Formula & Space group & Functional & Result \\
\hline
Cu$_{3}$HfSe$_{3}$S & R3m & PBEsol & volume of the unit cell (hexagonal axes, Z = 3) 517.2 Å³; volume per atom 21.55 Å³ \\
HgCd5Se2Te4 & P3m1 & PBEsol & volume of the unit cell 388.4 Å³; number of atoms in the cell 12 \\
In$_{8}$As$_{8}$OS$_{31}$ & P1 & HSEsol & volume of the unit cell (Z = 1) 1212 Å³ \\
Tb$_{3}$Os intermetallic & Pnma & r2SCAN & volume of the unit cell (Z = 4) 426.6 Å³; volume per atom 26.66 Å³ \\
A15 V$_{3}$Ge & - & PET-OMat-S (machine-learned potential) & volume of the unit cell 108.1 Å³; number of atoms in the cell 8 \\
FeBe$_{2}$Si$_{3}$ (iron beryllium silicide) & I4cm & r2SCAN & volume of the unit cell 287.3 Å³; number of atoms in the cell 24 \\
Ag3VO4 & C2/c & AM05 & volume of the unit cell (Z = 4) 459.8 Å³; volume per atom 14.37 Å³ \\
MnCr$_{2}$Se$_{4}$ (manganese chromium selenide) & P$\bar{1}$ & PBEsol & volume of the unit cell (7 atoms) 129.4 Å³ \\
Sc$_{2}$AsTe & R$\bar{3}$m & r2SCAN & volume of the unit cell (hexagonal axes) 275.2 Å³; number of formula units Z 3 \\
RbLiS & Pnma & r2SCAN & volume of the unit cell 320.0 Å³; number of atoms in the cell 12 \\
La$_{3}$NiPd intermetallic & C2/m & r2SCAN+rVV10 & volume of the unit cell (Z = 4) 532.6 Å³ \\
rock-salt ZrN & Fm-3m & r2SCAN & volume of the unit cell (Z = 4) 96.23 Å³ \\
Fe$_{2}$Pd$_{3}$Ni$_{3}$ intermetallic & Pm & EAM (force field) & volume of the unit cell 101.9 Å³; number of atoms in the cell 8 \\
NaBaP (sodium barium phosphide) & P$\bar{6}$2m & HSE06 & volume of the unit cell (Z = 3) 255.6 Å³; volume per atom 28.40 Å³ \\
Ru3Ni3Ge2Si2 & Cm & PBEsol & volume of the unit cell (Z = 2) 270.9 Å³ \\
TiNa$_{2}$Se$_{2}$S & Imm2 & r2SCAN+rVV10 & volume of the unit cell (12 atoms) 267.2 Å³ \\